dolomite-type MgCd(CO3)2 (R-3)
functional: r2SCAN
single-crystal elastic constant C11: 233 GPa
single-crystal elastic constant C12: 89.1 GPa
single-crystal elastic constant C13: 72.8 GPa
single-crystal elastic constant C33: 127 GPa
single-crystal elastic constant C44: 43.6 GPa
single-crystal elastic constant C14: 17.4 GPa

(11-20) ordered Mg0.5Zn0.5O surface (R-3m), terminated by MgZnO2 over MgZnO2, from the bulk band edges
functional: HSE06
surface ionisation energy: 6.25 eV

ThPSe (P4/nmm), mobile electrons
functional: r2SCAN with spin–orbit coupling
remark: The undoped crystal's own electrons and holes change the coefficient by 10 μV/K or more up to 10²¹ per cm³ at 300 K, up to 10²¹ at 600 K and up to 10²¹ at 900 K, and the second set's often at heavier doping and lower temperature too. Those values, of which some even have their sign reversed, hang on the overlap, and on giving electrons and holes the same relaxation time. r2SCAN can close a real gap
S (600 K, doping 1e+21 cm⁻³): 1 μV/K

C15 GdFe2 (Fd-3m)
functional: B3LYP
average volume per atom: 17.7 Å³ per atom

C20H22N2NiO10S2 (P-1)
functional: r2SCAN+rVV10
depth of the opposite-spin VBM below the overall VBM: 0.41 eV
onset of opposite-spin states above the bottom of the conduction band: 0.03 eV

AgAlSi2As4 (I-42m)
functional: HSE06
calculated direct gap Eg^dir: 0.58 eV

NiSnF6 (R-3)
functional: r2SCAN+U
Weiss temperature: -6.5 K

MgFeRhO4 (P4122)
functional: HSE06
calculated band-gap energy: 2.75 eV

SrGdSi4N7 (P63mc)
functional: HSE06
calculated band-gap energy: 3.99 eV

SbSiSe3 (R-3)
functional: r2SCAN+rVV10
single-crystal elastic constant C11: 81.4 GPa
single-crystal elastic constant C12: 31.9 GPa
single-crystal elastic constant C13: 11.9 GPa
single-crystal elastic constant C33: 29.5 GPa
single-crystal elastic constant C44: 9.0 GPa
single-crystal elastic constant C14: -0.1 GPa

(11-20) Cd4HgS4Se surface (R3m), 8.3 Å slab
functional: r2SCAN
surface EA: 4.34 eV

CaPtO3 (R-3)
functional: HSE06
calculated direct gap Eg^dir: 3.46 eV